DFT results

SnZn2Ir4Hf in No. 123; r²SCAN; asymmetry parameter of the electric field gradient at Hf: 0.00; principal component of the electric field gradient at the tin site: -2.51 ×10²¹ V/m²; asymmetry parameter of the electric field gradient at Sn: 0.00
SnGe4Si7 in No. 156, +1.5% isotropic strain within the (0001) plane; HSE; theoretical direct band gap: 0.552 eV
(111)-oriented cubic HfCs2Br6 surface, slab thickness = 18.7 Å; GGA-PBEsol; theoretical band-gap energy: 3.24 eV
V3PaO6 in No. 146; r2SCAN+U; total spin magnetic moment with spin-orbit coupling: 2.00 μB per formula unit